DFT results

DFT (r2SCAN) gives Al5Ru4Zn (P4/mmm) an optical absorption per unit volume of a small spherical particle in water between 400 and 700 nm of 18 μm²/μm³ and an optical absorption per unit volume of a small spherical particle in water between 700 and 1350 nm of 8.9 μm²/μm³.
r2SCAN with HSE06's shift gives amorphous In19Se81 (remark: a learned potential made the glass) an index of refraction (n) for 1550 nm light of 2.838.
DFT (PBEsol) predicts that Sc8SeSi4Te3 (R-3m) has a bulk modulus B_0 of 76 GPa.
M06-SX predicts that Mg2NiN2 (C2/m) (+3% biaxial strain in the (001) plane) (remark: doubtful) has a calculated lowest direct band-gap energy E_dir of 1.307 eV.
DFT (r2SCAN) predicts that Ga3GePd4 (R3) has an average volume per atom of 14.9 Å³ per atom.
r2SCAN+rVV10 with HSE06 band edges gives orthorhombic YSi (010) deposited on trigonal CuScS2 (11-20) (remark: this method failed a lab check: a barrier's change between two metals on one substrate) an n-type Schottky barrier height of 0.36 eV and a p-type Schottky barrier height of 1.49 eV.
r2SCAN+rVV10 predicts that the (001) HgINO3 surface (Pnma) (I-terminated, with 2 O beneath, from the bulk band edges) has a valence band maximum below the vacuum level of 6.83 eV.
DFT (r2SCAN) gives GeMgNi (I4/mmm) a magnetisation μ_0M of 0.049 T and a spin polarization of the density of states at the Fermi level of -43 %.
r2SCAN+SOC gives LaAl2Si2 (P-3m1) a density of electronic states g(E) within roughly 0.4 eV on either side of the Fermi level of 0.327 states/eV per atom.
r2SCAN+U+rVV10 gives HgMoCl6 (P-1) a total magnetic moment per atom of 0.00 μ_B/atom.
r2SCAN+rVV10 predicts that AmCsTe4 (P4/nbm) has a calculated band gap with SOC of 0.00 eV.
r2SCAN+rVV10 predicts that Bi4PbTe7 (P-3m1) (300 K) has a size of cubic forces relative to harmonic forces in per cent for classical thermal motion of 22, a percentage contribution of four-phonon processes to the scattering of heat-carrying phonons of 8 and a percentage contribution of tunneling to thermal conductivity of 13.